With r2SCAN+rVV10, we obtain for the rubidium sodium plutonium bromide RbNaPuBr₆ (space group P3̄1c, trigonal) a unit cell volume (Z = 2) of 670.9 Å³.

With GGA-PBE, we obtain for the scandium nickel carbide ScNiC₂ (space group P4/nmm, tetragonal) a unit cell volume (Z = 2) of 82.56 Å³.

With r2SCAN+rVV10, we obtain for BeTe (space group P-3m1) a unit cell volume (Z = 2) of 94.80 Å³.

With GGA-PBEsol, we obtain for HP3-SiS₂ a unit cell volume (Z = 4) of 260.2 Å³ and a volume per atom of 21.69 Å³.

With SevenNet-0 (machine-learned potential), we obtain for thortveitite (Sc2Si2O7) (space group C2/m) a volume of the unit cell of 260.3 Å³ and a number of formula units Z of 2.

With r²SCAN, we obtain for PdBi2 (space group Pa-3) a unit cell volume of 310.8 Å³ and a number of atoms in the cell of 12.

With HSE, we obtain for WVC2 (space group P31m) a cell volume (12 atoms) of 123.4 Å³.

Calculations on KSb₂Se₄ (space group P1̄, triclinic) with r2SCAN+rVV10 yield a cell volume V (14 atoms) of 408.0 Å³.